When Se 3d5/2 core electrons in PtSeS (P3m1) is calculated with HSE06, the binding energy below the valence band edge is 53.87 eV.

We ran HSE06 on O 1s core electrons in ZrSn(PO4)2 (C2/m) and found that its binding energy below the valence band edge is 528.38 eV.

We ran r2SCAN on Ge 3d core electrons in chalcopyrite CdGeP2 (I-42d) (reference: germanium, in space group 227) and found that its binding energy below the valence band edge is 29.67 eV, its core-electron binding energy shift (ΔCEBE) is 0.31 eV, its initial-state component of the XPS chemical shift is 0.17 eV and its final-state screening contribution to the chemical shift is 0.14 eV.

When Si 2p core electrons in melilite-type Ba2MgSi2O7 (reference: silicon, in space group 227) is calculated with r2SCAN, the binding energy below the valence band edge is 99.02 eV, the core-electron binding energy shift (ΔCEBE) is 0.23 eV, the initial-state component of the XPS chemical shift is -2.07 eV and the final-state screening contribution to the chemical shift is 2.30 eV.

We ran r2SCAN on Cu 2p core electrons in La3Cu3Sb4 (I-43d) (reference: copper, in space group 225) and found that its binding energy below the valence band edge is 933.23 eV, its core-electron binding energy shift (ΔCEBE) is 0.53 eV, its initial-state component of the XPS chemical shift is 0.18 eV and its final-state screening contribution to the chemical shift is 0.35 eV.

We ran HSE06 on Ba 3d5/2 core electrons in Ba4HfO6 (R-3c) and found that its binding energy below the valence band edge is 773.51 eV.

When Ba 3d core electrons in BaCuScSe3 (Cmcm) (reference: barium, in space group 229) is calculated with r2SCAN, the binding energy below the valence band edge is 780.26 eV, the core-electron binding energy shift (ΔCEBE) is -0.24 eV, the initial-state component of the XPS chemical shift is -1.42 eV and the final-state screening contribution to the chemical shift is 1.18 eV.

We ran r2SCAN on Pb 4f core electrons in PbS (Cmcm) (reference: lead, in space group 225) and found that its binding energy below the valence band edge is 136.93 eV, its core-electron binding energy shift (ΔCEBE) is 0.03 eV, its initial-state component of the XPS chemical shift is -0.82 eV and its final-state screening contribution to the chemical shift is 0.86 eV.

We ran r2SCAN on Al 2p core electrons in Al7BN8 (Cm) (reference: aluminium, in space group 225) and found that its binding energy below the valence band edge is 71.35 eV, its core-electron binding energy shift (ΔCEBE) is -1.35 eV, its initial-state component of the XPS chemical shift is -3.20 eV and its final-state screening contribution to the chemical shift is 1.85 eV.

When Sr 3d core electrons in Sr3YRhO6 (R-3c) (reference: strontium, in space group 225) is calculated with r2SCAN, the binding energy below the valence band edge is 132.22 eV, the core-electron binding energy shift (ΔCEBE) is -1.98 eV, the initial-state component of the XPS chemical shift is -3.50 eV and the final-state screening contribution to the chemical shift is 1.52 eV.

When the Sb 3d5/2 core level of InAl2Sb3 (Cc) is calculated with HSE06, the binding energy below the valence band edge is 524.63 eV.

When the Cu 2p core level of Cu2CdGeTe4 (I-42m) (reference: copper, in space group 225) is calculated with r2SCAN, the binding energy below the valence band edge is 932.70 eV, the core-electron binding energy shift (ΔCEBE) is 0.00 eV, the initial-state component of the XPS chemical shift is -0.76 eV and the final-state screening contribution to the chemical shift is 0.77 eV.